DFT results

At the r²SCAN level, triclinic SrH<sub>2</sub>BrF<sub>8</sub> (P-1) shows a formation energy per atom of -1.94 eV atom⁻¹.
According to r2SCAN+U, tetragonal NaLaCu<sub>2</sub>F<sub>8</sub> (I422) has a formation energy per atom of -2.94 eV atom⁻¹.
At the r²SCAN level, a random mixed crystal of Cu<sub>2</sub>Zn<sub>0.5</sub>Fe<sub>0.5</sub>SnS<sub>4</sub> (I-42m) shows a formation energy per atom of -0.52 eV atom⁻¹.
At the r2SCAN+rVV10 level, trigonal Sc<sub>3</sub>HO<sub>2</sub>S<sub>2</sub> (P3m1) shows a formation energy per atom of -2.71 eV atom⁻¹.
At the BLYP level, tetragonal Lu<sub>2</sub>TaNbO<sub>8</sub> (I-4) shows a formation energy per atom of -3.38 eV atom⁻¹.
According to r²SCAN, tetragonal Na<sub>2</sub>Li<sub>2</sub>TiS<sub>4</sub> (I-42m) has a formation energy per atom of -1.49 eV atom⁻¹.
At the GGA-PBEsol level, hexagonal Hf<sub>4</sub>CdC<sub>3</sub> (P6<sub>3</sub>/mmc) shows a formation energy per atom of -0.85 eV atom⁻¹.
At the r2SCAN+rVV10 level, C11H11N5O5 (P-1) shows a formation energy per atom of -0.32 eV atom⁻¹.
At the r²SCAN level, Sr2BiF2 (I4/mmm) shows a formation energy per atom of -2.96 eV atom⁻¹.
At the r²SCAN level, cubic Zn<sub>4</sub>Se<sub>3</sub>S (P-43m) shows a formation energy per atom of -0.87 eV atom⁻¹.
At the r²SCAN level, rhombohedral VMn<sub>4</sub>Co<sub>10</sub>Ge<sub>5</sub> (R-3m) shows a formation energy per atom of -0.28 eV atom⁻¹.
At the r²SCAN level, rhombohedral Cu<sub>3</sub>Ti<sub>3</sub>S<sub>8</sub> (R-3m) shows a formation energy per atom of -1.08 eV atom⁻¹.
According to r2SCAN+rVV10, tetragonal BaCoPtP<sub>2</sub> (I-4m2) has a formation energy per atom of -0.86 eV atom⁻¹.
At the r²SCAN level, rhombohedral In<sub>7</sub>P<sub>6</sub>Sb (R3m) shows a formation energy per atom of -0.32 eV atom⁻¹.
At the HSE level, tetragonal AgCuZnSnSe<sub>4</sub> (I-4) shows a formation energy per atom of -0.49 eV atom⁻¹.
According to r²SCAN, TiTa3C4 (Pm-3m) has a formation energy per atom of -0.81 eV atom⁻¹.